DFT results

orthorhombic MnRhPtNi (Pmmm, no. 47); DFT-PBEsol; cell volume V 51.55 Å³; number of formula units Z 1
UPdAu4 (F-43m); vdW-DF-cx; unit cell volume (24 atoms) 444.5 Å³
BaPtGe3 (I4mm); MACE-MPA-0 (machine-learned potential); cell volume (10 atoms) 222.3 Å³
HfZrZnN (C2/m); DFT-PBEsol; unit cell volume 245.5 Å³; number of formula units Z 4; volume per atom 15.34 Å³
hexagonal TaPbS2 (P63/mmc, no. 194); PET-MAD-S 1.6 (machine-learned potential); cell volume V (Z = 2) 176.5 Å³
alpha-quartz SiO2 (P3221, no. 154); DFT (LDA); unit cell volume 111.0 Å³; number of atoms in the cell 9
trigonal ordered In0.625Ga0.375Te (P3m1, no. 156); MACE-MPA-0+D3(BJ) (machine-learned potential); unit-cell volume 525.2 Å³; number of atoms in the cell 16; volume per atom 32.82 Å³
Cs2TlInTe2 (Pm); DFT (LDA); cell volume V 499.0 Å³; number of formula units Z 2
rhombohedral ZnInPTe (R3m, no. 160); CAM-B3LYP; unit cell volume (hexagonal axes) 324.4 Å³; number of atoms in the cell 12
CsN2 (I4/mmm); DFT-PBEsol; volume of the unit cell (Z = 2) 149.0 Å³
CuCd2InS4 (I-42m); DFT-r2SCAN; cell volume 371.5 Å³; number of formula units Z 2; volume per atom 23.22 Å³
monoclinic FrAlS2 (C2/c, no. 15); PET-MAD-S 1.6+D3(BJ) (machine-learned potential); unit cell volume 515.0 Å³; number of atoms in the cell 16; volume per atom 32.19 Å³